TaTe4 (P4/mcc), electrons
functional: HSE06+SOC
(S²σ/τ)_max at T = 300 K: 0.40 ×10¹⁰ W/(m K² s)
(S²σ/τ)_max at T = 600 K: 0.84 ×10¹⁰ W/(m K² s)
(S²σ/τ)_max at T = 900 K: 1.4 ×10¹⁰ W/(m K² s)

YZnPO (No. 166), electrons
functional: r2SCAN+SOC
(S²σ/τ)_max at T = 300 K: 20 ×10¹⁰ W/(m K² s)
(S²σ/τ)_max at T = 600 K: 51 ×10¹⁰ W/(m K² s)
(S²σ/τ)_max at T = 900 K: 73 ×10¹⁰ W/(m K² s)

MgCu4Sn (F-43m), holes
functional: r2SCAN+SOC
remark: The undoped crystal's own electrons and holes change the coefficient by 10 μV/K or more up to 10²¹ per cm³ at 300 K, up to 10²¹ at 600 K and up to 10²¹ at 900 K, and the second set's often at heavier doping and lower temperature too. Those values hang on the overlap, and on giving electrons and holes the same relaxation time. r2SCAN can close a real gap. HSE06 gives these bands no gap
(S²σ/τ)_max at T = 300 K: 2.3 ×10¹⁰ W/(m K² s)
(S²σ/τ)_max at T = 600 K: 9.9 ×10¹⁰ W/(m K² s)
(S²σ/τ)_max at T = 900 K: 22 ×10¹⁰ W/(m K² s)

monoclinic zinc tungstate, electrons
functional: HSE06+SOC
(S²σ/τ)_max at T = 300 K: 5.1 ×10¹⁰ W/(m K² s)
(S²σ/τ)_max at T = 600 K: 14 ×10¹⁰ W/(m K² s)
(S²σ/τ)_max at T = 900 K: 21 ×10¹⁰ W/(m K² s)